Calculated properties

Crystal & Space group & System & Method & Remark & Result \\
\hline
AgP15 & #2 & substitutional Si on the P site & r²SCAN+rVV10, against HSE06's band edges & - & ionisation energy of the defect's deepest level with respect to the closer band edge 0.74 eV; acceptor level above the VBM 0.74 eV; classical energy barrier to non-radiative capture at the defect 1.14 eV; acceptor-related emission peak energy 0.78 eV \\
anatase TiO2 & I41/amd & interstitial Ag & r²SCAN, against HSE06's band edges & - & ionisation energy of the defect's deepest level with respect to the closer band edge 1.69 eV \\
zinc-blende beryllium telluride & - & substitutional Li on the Be site & a hydrogen-like model (on r²SCAN's band mass) & a hydrogen-like estimate & ionisation energy of the defect's deepest level with respect to the closer band edge 0.13 eV; acceptor level above the VBM 0.13 eV \\
Ag2(ClO4)(SCN) & #15 & interstitial H & r²SCAN, against HSE06's band edges & - & ionisation energy of the defect's deepest level with respect to the closer band edge 1.46 eV; acceptor level above the VBM 1.46 eV; H⁺ interstitial formation energy at the valence band edge -0.11 eV \\